Calculated properties

InSb2Te in No. 2 ((010) plane strained biaxially by -1.5%) was studied in DFT-PBEsol, where its longest distance from Sb to its first shell of neighbours equals 3.238 Å and its strain normal to the (010) plane equals 0.729 %.